Calculated properties

formula & symmetry & theory & result \\
\hline
Ga2Al3P3Sb2 & R3m & PBEsol & unit cell volume (hexagonal axes) 706.1 Å³; number of atoms in the cell 30; volume per atom 23.54 Å³ \\
Cr1 N4 Ti2 Zr1 & R3m, no. 160 & SevenNet-0 (machine-learned potential) & unit cell volume (hexagonal axes) 244.4 Å³; number of formula units Z 3 \\